When Zr₂CuSi₂ (space group C2/m, #12) is calculated with r2SCAN, the volume of the conventional unit cell (20 atoms) is 326.8 Å³.

We ran MACE-MPA-0 (machine-learned potential) on BaMgSn2O6 (space group R3) and found that its volume of the conventional unit cell (hexagonal axes, Z = 3) is 411.8 Å³.

We ran HISS on RhCo₃Ni₂Ga₆ (space group I4/mmm, #139) (remark: doubtful) and found that its volume of the conventional unit cell (24 atoms) is 300.4 Å³.

When LaMoFe₁₁ (space group Imm2, #44) is calculated with r2SCAN, the volume of the conventional unit cell is 360.9 Å³ and the number of atoms in the cell is 26.